Computed values

Q: What does r2SCAN meta-GGA give for Fe14AlGe (Cmmm)?
A: The E above hull is 30 meV/atom, the cohesive energy is 4.60 eV atom⁻¹, the D(EF) is 0.53 per eV per atom, the unrenormalised electronic heat capacity coefficient is 20.0 mJ/(mol K²) and the density ρ is 7.66 g/cm3.

Q: What does r2SCAN meta-GGA give for MgFe3Pd12 (P4/mmm)?
A: The E above hull is 4 meV/atom, the cohesive energy is 4.29 eV atom⁻¹, the D(EF) is 0.61 per eV per atom, the unrenormalised electronic heat capacity coefficient is 22.9 mJ/(mol K²) and the density ρ is 10.46 g/cm3.

Q: What does r2SCAN meta-GGA give for YPt2Ag (I4/mmm)?
A: The E above hull is 96 meV/atom, the cohesive energy is 5.40 eV atom⁻¹, the D(EF) is 0.28 per eV per atom, the unrenormalised electronic heat capacity coefficient is 2.68 mJ/(mol K²), the density ρ is 13.45 g/cm3 and the ΔEf with SOC is -0.778 eV atom⁻¹.

Q: What does r2SCAN meta-GGA give for Mg2VRh3 (Cmmm)?
A: The E above hull is 0.0 meV/atom, the cohesive energy is 4.62 eV atom⁻¹, the D(EF) is 0.29 per eV per atom, the unrenormalised electronic heat capacity coefficient is 4.08 mJ/(mol K²) and the density ρ is 7.91 g/cm3.